Simulation summary

PET-OMAD-S (machine-learned potential) run on monoclinic HfZrMo4O16 (C2/m), uniaxial strain ∥ [100]: +2% finished: volume = 16.7 Å³ per atom